First-principles data

## monoclinic AlGaO8Sb2 (P2), (001) biaxial strain, ε = +1%
r2SCAN meta-GGA results
atomic volume: 10.4 Å3/atom

## Pr2CdO2 (I4/mmm)
r2SCAN meta-GGA results
atomic volume: 22.0 Å3/atom

## monoclinic Ge2SSe (P21/m)
r2SCAN+rVV10 results
atomic volume: 22.3 Å3/atom

## hexagonal Cu5Mg (P-62m)
GGA-PBEsol results
atomic volume: 12.4 Å3/atom